Computed values

At the r2SCAN level, β-HgS (space group F-43m) shows a volume of the unit cell of 208.3 Å³ and a number of formula units Z of 4. According to Stillinger-Weber (force field), ZnCd3S2Se2 (space group P3m1) has a unit cell volume of 199.7 Å³ and a number of formula units Z of 1. At the PET-OMAD-S (machine-learned potential) level, TaV2Ge2 (space group P4/mbm) shows a cell volume (10 atoms) of 145.0 Å³. At the r2SCAN level, Cu3Gd3Sb4 (space group I-43d) shows a unit-cell volume (40 atoms) of 889.2 Å³. According to PET-OMat-S (machine-learned potential), AlFeMn2V2 (space group Cmcm) has a volume of the conventional unit cell of 299.0 Å³ and a number of formula units Z of 4. According to rVV10, Pb2CaI6 (space group C2/m) has a unit cell volume (18 atoms) of 756.5 Å³. According to r2SCAN, SnInCo (space group F-43m) has a unit cell volume of 233.2 Å³, a number of atoms in the cell of 12 and a volume per atom of 19.43 Å³. According to PBEsol, Ag2BaS2 (space group I4/mmm) has a cell volume V of 215.6 Å³ and a number of atoms in the cell of 10.